DFT results

pyrochlore Lu₂V₂O₇ by derived from the RPA on the spins' coupling (on r2SCAN+U's orbitals) (remark: too small to rank the orders) -> ΔE_RPA = E(FM) − E(lowest antiparallel order) -3.6 meV per magnetic atom